r²SCAN run on Fe2Pt3Rh4 (P-1) finished: ρλ along the worst axis = 13.9 ×10⁻¹⁶ Ω m²
r²SCAN run on Pt2RhSi2Y (P-3m1) finished: ρλ along the worst axis = 61.9 ×10⁻¹⁶ Ω m²